Simulation summary

## LaAu3In4 (P4/mmm)
r2SCAN meta-GGA results
highest vibration at Γ, without the longitudinal shift: 157 cm⁻¹
lowest optical vibration: 31 cm⁻¹
frequency of La in step with its own copies: 64 cm⁻¹

## Cs2AgGaF6 (P6_3mc)
r2SCAN+rVV10 results
highest vibration at Γ, without the longitudinal shift: 546 cm⁻¹

## K2BrClF2 (C2/m)
r2SCAN+rVV10 results
highest vibration at Γ, without the longitudinal shift: 373 cm⁻¹
strongest Raman line between 120 and 400 cm⁻¹: 325 cm⁻¹
scattering efficiency of the strongest Raman line between 120 and 400 cm⁻¹: 455.6 10⁻⁹ per cm and steradian
scattering efficiency of all the Raman lines between 120 and 400 cm⁻¹, longitudinal ones aside: 686.3 10⁻⁹ per cm and steradian
share of the strongest Raman line between 120 and 400 cm⁻¹ in the spectrum's area: 47 %

## Rb2(N3)Br (I4/mcm)
r2SCAN meta-GGA results
highest vibration at Γ, without the longitudinal shift: 2115 cm⁻¹
scattering efficiency of the strongest Raman line between 120 and 400 cm⁻¹: 216.5 10⁻⁹ per cm and steradian
scattering efficiency of all the Raman lines between 120 and 400 cm⁻¹, longitudinal ones aside: 430.4 10⁻⁹ per cm and steradian
share of the strongest Raman line between 120 and 400 cm⁻¹ in the spectrum's area: 43 %

## Sr2SnS3F2 (Pnma)
r2SCAN meta-GGA results
highest vibration at Γ, without the longitudinal shift: 426 cm⁻¹
strongest Raman line between 120 and 400 cm⁻¹: 304 cm⁻¹
scattering efficiency of the strongest Raman line between 120 and 400 cm⁻¹: 742.6 10⁻⁹ per cm and steradian
scattering efficiency of all the Raman lines between 120 and 400 cm⁻¹, longitudinal ones aside: 1593.7 10⁻⁹ per cm and steradian
share of the strongest Raman line between 120 and 400 cm⁻¹ in the spectrum's area: 43 %

## BaTi(PO4)2 (C2/m)
r2SCAN meta-GGA results
highest vibration at Γ, without the longitudinal shift: 1182 cm⁻¹
strongest Raman line between 120 and 400 cm⁻¹: 353 cm⁻¹
scattering efficiency of the strongest Raman line between 120 and 400 cm⁻¹: 146.3 10⁻⁹ per cm and steradian
scattering efficiency of all the Raman lines between 120 and 400 cm⁻¹, longitudinal ones aside: 255.6 10⁻⁹ per cm and steradian
share of the strongest Raman line between 120 and 400 cm⁻¹ in the spectrum's area: 20 %

## CsMg2InBr6 (P-6m2)
r2SCAN meta-GGA results
highest vibration at Γ, without the longitudinal shift: 332 cm⁻¹

## YTiO3Br (C2/m)
r2SCAN meta-GGA results
highest vibration at Γ, without the longitudinal shift: 754 cm⁻¹
strongest Raman line between 120 and 400 cm⁻¹: 311 cm⁻¹
scattering efficiency of the strongest Raman line between 120 and 400 cm⁻¹: 140.2 10⁻⁹ per cm and steradian
scattering efficiency of all the Raman lines between 120 and 400 cm⁻¹, longitudinal ones aside: 659.1 10⁻⁹ per cm and steradian
share of the strongest Raman line between 120 and 400 cm⁻¹ in the spectrum's area: 4 %